According to r2SCAN, ordered HfTa₁.₅Nb₀.₅C₃ (P3̄m1) has an enthalpy of formation of -0.90 eV per atom.

According to HSE06, La1 P1 Se1 Sr1 (P4/mmm) has a calculated minimum vertical gap between the valence and conduction bands of 0.65 eV, a calculated band gap with SOC of 0.59 eV, a mass density of 4.82 g cm⁻³ and an energy relative to the most stable decomposition products of 69 meV/atom.